Mg2GaSbN4 (space group #31), Li incorporated on the Mg sublattice (LiMg) by r2SCAN with HSE06 band edges (remark: further charges may be stable) => number of unpaired spins in charge state 0 1, number of unpaired spins in charge state -1 0.00
cubic ZrOS, S vacancy (VS) by r2SCAN with HSE06 band edges (remark: further charges may be stable) => number of unpaired spins in charge state +2 0.00, number of unpaired spins in charge state +1 1, number of unpaired spins in charge state 0 0.00